Calculated properties

We ran PBE on Cs2LiNdF6 (Fm-3m) (remark: 4f moments left out) and found that its magnetic moment per atom is 0.00 Bohr magnetons per atom. We ran r²SCAN on HfZr2O3 (No. 189) and found that its magnetic moment per atom is 0.00 Bohr magnetons per atom. We ran r²SCAN on Na2TeO3 (No. 9) and found that its magnetic moment per atom is 0.00 Bohr magnetons per atom. We ran r2SCAN+rVV10 on RbKPtC2 (P-3m1) and found that its magnetic moment per atom is 0.00 Bohr magnetons per atom.